First-principles data

Within DFT-r2SCAN, AuPd4La in No. 65 is found to have an ε1 at 633 nm of -2.4 and an ε2 at 633 nm of 26.